Ni3V2(100) slab [Cmcm, orthorhombic], 12.6 Å film by PBEsol+DMFT => electronic heat capacity coefficient 51.05 mJ/(mol K²)
NiO6Si2Sr [C2/c, monoclinic] by r2SCAN+U => constant-volume heat capacity at 50 K 20 J/(mol K), constant-volume heat capacity at 100 K 64 J/(mol K), constant-volume heat capacity at 200 K 130 J/(mol K), constant-volume heat capacity at 298 K 169 J/(mol K), constant-volume heat capacity at 600 K 220 J/(mol K), constant-volume heat capacity at 1000 K 238 J/(mol K)